Computed values

With hybrid DFT (HSE06), we obtain for CsTaP2O8 [C2/m] a mean distance from P to its 4 nearest neighbours of 1.529 Å.